Computed values

Within r2SCAN meta-GGA, barium scandium palladium antimonide (Ba$_2$ScPd$_4$Sb$_3$) (space group P$\bar{4}$m2, tetragonal) is found to have a real dielectric function ε$_1$(633 nm) of -0.07 and an optical dielectric constant (imaginary part, 633 nm) of 10.
barium bismuth copper sulfide (Ba$_2$BiCu$_2$S$_5$) (space group C2/m, monoclinic) was studied in r2SCAN meta-GGA, where its real dielectric function ε$_1$(633 nm) equals 6.1 and its optical dielectric constant (imaginary part, 633 nm) equals 0.66.